DFT results

formula	space group	theory	result
La2Fe3	P-3m1	r²SCAN+rVV10	principal EFG component Vzz at the La site 6.81 ×10²¹ V/m²; EFG asymmetry (La) 0.00; La quadrupolar coupling magnitude 33.9 MHz; highest La NQR frequency 7.27 MHz
Sr2MnZrSe5	Cmc21	r²SCAN+rVV10	principal EFG component Vzz at the Mn site 5.00 ×10²¹ V/m²; EFG asymmetry (Mn) 0.62; Mn quadrupolar coupling magnitude 39.9 MHz; highest Mn NQR frequency 11.2 MHz; principal EFG component Vzz at the Zr site -6.54 ×10²¹ V/m²; EFG asymmetry (Zr) 0.22
Co2NiIr2	P-1	r2SCAN	principal EFG component Vzz at the Ni site -0.78 ×10²¹ V/m²; Ni quadrupolar coupling magnitude 3.07 MHz; highest Ni NQR frequency 1.54 MHz
K2Ag2GeS4	No. 70	r2SCAN	principal EFG component Vzz at the Ge site -0.97 ×10²¹ V/m²; EFG asymmetry (Ge) 0.48; Ge quadrupolar coupling magnitude 4.61 MHz; highest Ge NQR frequency 0.754 MHz; principal EFG component Vzz at the S site 12.9 ×10²¹ V/m²; EFG asymmetry (S) 0.78
TiRh5P	P4/mmm	r2SCAN	principal EFG component Vzz at the Ti site -1.20 ×10²¹ V/m²; EFG asymmetry (Ti) 0.00; Ti quadrupolar coupling magnitude 7.19 MHz; highest Ti NQR frequency 1.54 MHz; principal EFG component Vzz at the P site 1.94 ×10²¹ V/m²; EFG asymmetry (P) 0.00
RhPt3In2	No. 26	r2SCAN	principal EFG component Vzz at the Rh site -3.81 ×10²¹ V/m²; EFG asymmetry (Rh) 0.29
La8Ag2Ga	No. 12	r2SCAN	principal EFG component Vzz at the Ag site 7.25 ×10²¹ V/m²; EFG asymmetry (Ag) 0.88; principal EFG component Vzz at the Ga site -4.30 ×10²¹ V/m²; EFG asymmetry (Ga) 0.76; Ga quadrupolar coupling magnitude 17.8 MHz; highest Ga NQR frequency 9.70 MHz
BaCuAl2	R-3m	r2SCAN	principal EFG component Vzz at the Ba site -9.00 ×10²¹ V/m²; EFG asymmetry (Ba) 0.00; Ba quadrupolar coupling magnitude 51.3 MHz; highest Ba NQR frequency 25.7 MHz; principal EFG component Vzz at the Cu site 1.73 ×10²¹ V/m²; EFG asymmetry (Cu) 0.00
CsRb2FeCl5	I4/mcm	r²SCAN+U+rVV10	principal EFG component Vzz at the Cs site -3.76 ×10²¹ V/m²; EFG asymmetry (Cs) 0.00; Cs quadrupolar coupling magnitude 0.312 MHz; highest Cs NQR frequency 0.067 MHz; principal EFG component Vzz at the Rb site -3.99 ×10²¹ V/m²; EFG asymmetry (Rb) 0.04
C10H12N2O8S2	No. 2	r²SCAN+rVV10	principal EFG component Vzz at the N site 1.93 ×10²¹ V/m²; EFG asymmetry (N) 0.37; N quadrupolar coupling magnitude 0.956 MHz; highest N NQR frequency 0.805 MHz; principal EFG component Vzz at the S site 7.52 ×10²¹ V/m²; EFG asymmetry (S) 0.22
Ba3In2(HPO3)6	No. 148	r2SCAN	principal EFG component Vzz at the Ba site -11.4 ×10²¹ V/m²; EFG asymmetry (Ba) 0.60; Ba quadrupolar coupling magnitude 64.9 MHz; highest Ba NQR frequency 34.4 MHz
ScZrGa4	Immm	r2SCAN	principal EFG component Vzz at the Sc site -2.29 ×10²¹ V/m²; EFG asymmetry (Sc) 0.62; Sc quadrupolar coupling magnitude 12.2 MHz; highest Sc NQR frequency 2.50 MHz; principal EFG component Vzz at the Zr site -4.20 ×10²¹ V/m²; EFG asymmetry (Zr) 0.56
TiIrPdAl	I-4m2	r2SCAN	principal EFG component Vzz at the Ti site -0.29 ×10²¹ V/m²; EFG asymmetry (Ti) 0.00; Ti quadrupolar coupling magnitude 1.71 MHz; highest Ti NQR frequency 0.366 MHz; EFG asymmetry (Pd) 0.00
LiMgBeH5	No. 15	r2SCAN	principal EFG component Vzz at the Li site -0.24 ×10²¹ V/m²; EFG asymmetry (Li) 0.45; Li quadrupolar coupling magnitude 0.235 MHz; highest Li NQR frequency 0.122 MHz; principal EFG component Vzz at the Mg site -2.08 ×10²¹ V/m²; EFG asymmetry (Mg) 0.26
Sr3Co2Sn7	Cmmm	r2SCAN	principal EFG component Vzz at the Co site 3.36 ×10²¹ V/m²; EFG asymmetry (Co) 0.15; Co quadrupolar coupling magnitude 34.1 MHz; highest Co NQR frequency 7.30 MHz
Sb2TeS2	No. 12	r²SCAN+rVV10	principal EFG component Vzz at the Te site 35.0 ×10²¹ V/m²; EFG asymmetry (Te) 0.86
YMgSn	No. 62	r2SCAN	principal EFG component Vzz at the Sn site 11.5 ×10²¹ V/m²; EFG asymmetry (Sn) 0.02
MnCo2GaC	No. 123	r2SCAN	principal EFG component Vzz at the C site -0.65 ×10²¹ V/m²; EFG asymmetry (C) 0.39
LaRuBN	No. 129	r2SCAN	principal EFG component Vzz at the N site -0.30 ×10²¹ V/m²; EFG asymmetry (N) 0.00; N quadrupolar coupling magnitude 0.149 MHz; highest N NQR frequency 0.112 MHz
TlBaAsS4	P21/m	r²SCAN+rVV10	principal EFG component Vzz at the As site 2.86 ×10²¹ V/m²; EFG asymmetry (As) 0.68; As quadrupolar coupling magnitude 21.5 MHz; highest As NQR frequency 11.6 MHz
Bi2SeCl2	No. 12	r²SCAN+rVV10	principal EFG component Vzz at the Se site 7.33 ×10²¹ V/m²; EFG asymmetry (Se) 0.54
KNaTe	No. 62	r²SCAN+rVV10	principal EFG component Vzz at the K site 0.90 ×10²¹ V/m²; EFG asymmetry (K) 0.07; K quadrupolar coupling magnitude 1.31 MHz; highest K NQR frequency 0.655 MHz; principal EFG component Vzz at the Na site 0.198 ×10²¹ V/m²; EFG asymmetry (Na) 0.13
Mg10Si3O14F4	No. 58	r2SCAN	principal EFG component Vzz at the F site -4.98 ×10²¹ V/m²; EFG asymmetry (F) 0.48
CsAu2AsSe4	No. 23	r²SCAN+rVV10	principal EFG component Vzz at the Cs site 4.16 ×10²¹ V/m²; EFG asymmetry (Cs) 0.47; Cs quadrupolar coupling magnitude 0.345 MHz; highest Cs NQR frequency 0.072 MHz; principal EFG component Vzz at the As site -0.92 ×10²¹ V/m²; EFG asymmetry (As) 0.39